{"formula": "CuC6O4N8H4", "sg": "P-1, triclinic", "xc": "r²SCAN+rVV10", "vibrational contribution to the entropy at 50 K [J/(mol K)]": 34, "vibrational contribution to the entropy at 100 K [J/(mol K)]": 104, "vibrational contribution to the entropy at 200 K [J/(mol K)]": 225, "vibrational contribution to the entropy at 298 K [J/(mol K)]": 322, "vibrational contribution to the entropy at 600 K [J/(mol K)]": 564, "vibrational contribution to the entropy at 1000 K [J/(mol K)]": 794}
{"formula": "PdRhRuNb", "sg": "Pmmm, orthorhombic", "xc": "r2SCAN", "energy above the hull (EAH) [meV per atom]": 53, "atomisation energy per atom [eV/atom]": 5.92, "density of states at the Fermi level [per eV per atom]": 0.67, "bare linear specific-heat coefficient γb [mJ/(mol K²)]": 6.28, "calculated density [g/cc]": 11.41}
{"formula": "AlGa3Sc5", "sg": "P63/mcm, hexagonal", "xc": "r2SCAN", "energy above the hull (EAH) [meV per atom]": 57, "atomisation energy per atom [eV/atom]": 4.15, "density of states at the Fermi level [per eV per atom]": 0.59, "bare linear specific-heat coefficient γb [mJ/(mol K²)]": 12.51, "calculated density [g/cc]": 4.32}
{"formula": "L12 Ir3Ti", "case": "pressure: 10 GPa", "xc": "PBEsol+DMFT", "electronic specific heat coefficient [mJ/(mol K²)]": 6.632}
{"formula": "Pd2Zn", "sg": "Pnma", "xc": "r2SCAN", "energy above the hull (EAH) [meV per atom]": 0.0, "atomisation energy per atom [eV/atom]": 3.70, "density of states at the Fermi level [per eV per atom]": 0.23, "bare linear specific-heat coefficient γb [mJ/(mol K²)]": 1.59, "calculated density [g/cc]": 10.75}
{"formula": "Pd6RhMg", "sg": "P4/mmm, tetragonal", "xc": "r2SCAN", "energy above the hull (EAH) [meV per atom]": 53, "atomisation energy per atom [eV/atom]": 4.17, "density of states at the Fermi level [per eV per atom]": 0.92, "bare linear specific-heat coefficient γb [mJ/(mol K²)]": 17.36, "calculated density [g/cc]": 10.63}
{"formula": "PtY8S3", "sg": "P63mc, hexagonal", "xc": "r²SCAN+rVV10", "energy above the hull (EAH) [meV per atom]": 99, "atomisation energy per atom [eV/atom]": 5.48, "density of states at the Fermi level [per eV per atom]": 0.61, "bare linear specific-heat coefficient γb [mJ/(mol K²)]": 17.2, "calculated density [g/cc]": 5.14, "ΔHf (incl. SOC) [eV/atom]": -1.306}
{"formula": "CaPd2In2", "sg": "P21/m", "xc": "r2SCAN", "energy above the hull (EAH) [meV per atom]": 45, "atomisation energy per atom [eV/atom]": 3.69, "density of states at the Fermi level [per eV per atom]": 0.44, "bare linear specific-heat coefficient γb [mJ/(mol K²)]": 5.15, "calculated density [g/cc]": 7.39}
{"formula": "VHf3S8", "sg": "C2/m, monoclinic", "xc": "r²SCAN+rVV10", "energy above the hull (EAH) [meV per atom]": 67, "atomisation energy per atom [eV/atom]": 5.69, "density of states at the Fermi level [per eV per atom]": 0.07, "bare linear specific-heat coefficient γb [mJ/(mol K²)]": 2.0, "calculated density [g/cc]": 5.34, "ΔHf (incl. SOC) [eV/atom]": -1.555}
{"formula": "TiSc3O", "sg": "Pm-3m, cubic", "case": "using the Sc3SnO cell parameters", "xc": "PBEsol+DMFT", "electronic specific heat coefficient [mJ/(mol K²)]": 30.730}
{"formula": "ZrCaN2", "sg": "R-3m, rhombohedral", "xc": "r2SCAN", "entropy at 298.15 K [J/(mol K)]": 72.64}
{"formula": "CrTiGeC", "sg": "P-3m1, trigonal", "xc": "r2SCAN", "energy above the hull (EAH) [meV per atom]": 28, "atomisation energy per atom [eV/atom]": 5.38, "density of states at the Fermi level [per eV per atom]": 0.37, "bare linear specific-heat coefficient γb [mJ/(mol K²)]": 3.48, "calculated density [g/cc]": 6.03}
{"formula": "Mg2CaAs2", "sg": "P-3m1, trigonal", "xc": "PBEsol", "entropy at 298.15 K [J/(mol K)]": 153.95}
{"formula": "IrCoMn6", "sg": "Cmmm, orthorhombic", "xc": "r2SCAN", "energy above the hull (EAH) [meV per atom]": 45, "atomisation energy per atom [eV/atom]": 4.12, "density of states at the Fermi level [per eV per atom]": 0.56, "bare linear specific-heat coefficient γb [mJ/(mol K²)]": 10.48, "calculated density [g/cc]": 8.87, "ΔHf (incl. SOC) [eV/atom]": -0.219}
{"formula": "Ga3ZnSr", "sg": "I-4m2, tetragonal", "xc": "r2SCAN", "energy above the hull (EAH) [meV per atom]": 0.0, "atomisation energy per atom [eV/atom]": 2.82, "density of states at the Fermi level [per eV per atom]": 0.24, "bare linear specific-heat coefficient γb [mJ/(mol K²)]": 2.85, "calculated density [g/cc]": 5.90}
{"formula": "CoPd2PtS6", "sg": "R-3", "xc": "PBEsol+DMFT", "electronic specific heat coefficient [mJ/(mol K²)]": 19.38}
{"formula": "SnAl2La2", "sg": "Cmcm, orthorhombic", "xc": "r2SCAN", "energy above the hull (EAH) [meV per atom]": 3, "atomisation energy per atom [eV/atom]": 4.35, "density of states at the Fermi level [per eV per atom]": 0.43, "bare linear specific-heat coefficient γb [mJ/(mol K²)]": 5.10, "calculated density [g/cc]": 5.32, "ΔHf (incl. SOC) [eV/atom]": -0.695}
{"formula": "InRhIrTa", "sg": "I-4m2, tetragonal", "xc": "PBEsol+DMFT", "electronic specific heat coefficient [mJ/(mol K²)]": 3.816}
{"formula": "NiAs-type BiRh", "xc": "PET-OMAD-S (machine-learned potential)", "minimum optical phonon frequency ω_min at the Γ point (imaginary modes negative) [1/cm]": 108.2, "orientation-averaged linear thermal expansion coefficient αL(300 K) [ppm/°C]": 11.77, "linear thermal expansivity normal to the c-axis at 300 K [ppm/°C]": 13.82, "linear thermal expansion coefficient parallel to the c axis at 300 K [ppm/°C]": 7.662, "mean Gruneisen parameter ⟨γ⟩ (300 K)": 2.269, "heat capacity Cp at 300 K [J/(mol K)]": 49.66}
{"formula": "LiLu2S3", "sg": "Immm", "xc": "r2SCAN", "energy above the hull (EAH) [meV per atom]": 0.0, "atomisation energy per atom [eV/atom]": 5.28, "density of states at the Fermi level [per eV per atom]": 0.24, "bare linear specific-heat coefficient γb [mJ/(mol K²)]": 3.36, "calculated density [g/cc]": 6.56}
{"formula": "Al2Ni2O5", "sg": "Pmma, orthorhombic", "xc": "PET-OMat, harmonic, on a structure that the potential relaxed and DFT didn't", "MLIP ratio of the top to the bottom of the first phonon gap (1 if gapless)": 1, "ZPE (MLIP) [meV per atom]": 74.8, "vibrational entropy at 298 K from a machine-learning potential [J/(mol K)]": 137.7}
{"formula": "CaCo3Cu5", "sg": "P3m1", "xc": "PET-OMat, harmonic, on a structure that the potential relaxed and DFT didn't", "MLIP ratio of the top to the bottom of the first phonon gap (1 if gapless)": 1, "ZPE (MLIP) [meV per atom]": 30.5, "vibrational entropy at 298 K from a machine-learning potential [J/(mol K)]": 297.9}
{"formula": "Pd3BiO6", "sg": "Cmmm, orthorhombic", "xc": "r²SCAN, harmonic, at constant volume", "lattice specific heat at 298 K in the harmonic approximation (r2SCAN) [J/(mol K)]": 198}
{"formula": "Bi2AgPtBa", "sg": "P4/nmm, tetragonal", "xc": "r²SCAN+rVV10", "energy above the hull (EAH) [meV per atom]": 0.0, "atomisation energy per atom [eV/atom]": 3.95, "density of states at the Fermi level [per eV per atom]": 0.27, "bare linear specific-heat coefficient γb [mJ/(mol K²)]": 3.20, "calculated density [g/cc]": 10.45, "ΔHf (incl. SOC) [eV/atom]": -0.580}